DFT results

We ran r2SCAN with spin–orbit coupling on TeS2 (C2) and found that its undoped conductivity over relaxation time (best conducting, 600 K) is 6.1e-05 ×10¹⁸ per Ω m s, its undoped conductivity over relaxation time (best conducting, 900 K) is 0.0072 ×10¹⁸ per Ω m s, its undoped conductivity over relaxation time (second, 600 K) is 5.6e-05 ×10¹⁸ per Ω m s, its undoped conductivity over relaxation time (second, 900 K) is 0.0061 ×10¹⁸ per Ω m s, its undoped conductivity over relaxation time (third, 600 K) is 2.1e-05 ×10¹⁸ per Ω m s and its undoped conductivity over relaxation time (third, 900 K) is 0.0023 ×10¹⁸ per Ω m s.
We ran DFT-r2SCAN on a (100)-oriented surface of AlSb (P4_2/mnm, No. 136) and found that its surface energy is 0.45 J/m2.
When a (0001)-oriented surface of Sr2Pd3Ge (R-3m, No. 166) (top layer a half-occupied layer of Ge, then Sr) is calculated with DFT-r2SCAN, the work function is 2.16 eV.
We ran r2SCAN with spin–orbit coupling on KAgCl2 (Cmcm) and found that its valence spin splitting is 0.00 meV, its valence spin splitting coefficient α is 0.00 eV Å, its conduction spin splitting is 0.00 meV and its conduction spin splitting coefficient α is 0.00 eV Å.
We ran DFT-HSE06 on a Sn-for-Bi substitution in α-Bi2O2(SeO3) (Aem2, No. 39) (Wyckoff site 4c, atomic coordinates 0.38, 0.25, 0.47) and found that its transition level above valence band (+1/-1) is 2.31 eV and its transition level below conduction band (+1/-1) is 1.75 eV.
When InAsO4 (I-4, No. 82) is calculated with DFT-PBEsol, the lowest optical phonon at the zone centre (negative if imaginary) is 107.6 cm⁻¹, the mean electronic relative permittivity is 2.849, the long-wavelength refractive index (mean over directions) is 1.688 and the birefringence (extraordinary less ordinary index) is -0.008.
When CaLaMgAl2Si3O12(OH) (P21/m) is calculated with DFT-HSE06, the electronic permittivity is 2.99, the refractive index is 1.73, the birefringence is 0.020, the reflectance below the gap is 0.072 and the electronic polarisability is 22.2 Å³ per formula unit.
When a Zr-for-Lu substitution in perovskite LaLuO3 (in the growth environment that most promotes this defect) is calculated with r2SCAN with HSE06 band edges (remark: further charges may be stable), the formation energy with Fermi level in mid gap is -1.15 eV.
We ran DFT-r2SCAN on La3Pd2Zn4 (C2/m, No. 12) and found that its absorption of a small sphere in water (400 to 700 nm) is 29 μm²/μm³ and its absorption of a small sphere in water (700 to 1350 nm) is 3.5 μm²/μm³.
When K2MnIn2O6 (C2/m, No. 12) is calculated with r2SCAN+U, the volume is 14.5 Å³/atom.
When Mg4S2SeTe (Pm, No. 6) is calculated with vdW-DF3-opt1, the energy of formation is -1.31 eV/atom.
When Ge2MgS2Te (P-3m1) is calculated with MACE-MPA-0 (machine-learned potential), the shear modulus (Hill average) is 29.24 GPa, the Young's modulus (Hill average) is 75.80 GPa, the elastic constant C11 is 97.00 GPa, the elastic constant C12 is 38.84 GPa, the elastic constant C13 is 48.01 GPa and the elastic constant C33 is 94.89 GPa.